First-principles data

At the a learned potential, harmonic, at constant volume, without any electrons' part, on a structure that the potential relaxed and DFT didn't level, Ca3NF3 (Pm-3m) shows a harmonic vibrational heat capacity at T = 298 K using a machine-learning force field (MLFF) of 151.2 J/(mol K).

According to PET-MAD, harmonic, at constant volume, on a structure that the potential relaxed and DFT didn't, F₃₁Th₆Tl₇ (R3, rhombohedral) (element: F) has a harmonic vibrational heat capacity at T = 298 K using a machine-learning force field (MLFF) of 1003 J/(mol K).

At the a learned potential, harmonic, at constant volume, without any electrons' part, on a structure that the potential relaxed and DFT didn't level, BaO₄Y₂ (Pnma, orthorhombic) shows a harmonic vibrational heat capacity at T = 298 K using a machine-learning force field (MLFF) of 146.3 J/(mol K).

According to PET-OMat, harmonic, at constant volume, on a structure that the potential relaxed and DFT didn't, Ge₂TaV (Pbam, orthorhombic) has a harmonic vibrational heat capacity at T = 298 K using a machine-learning force field (MLFF) of 92.8 J/(mol K).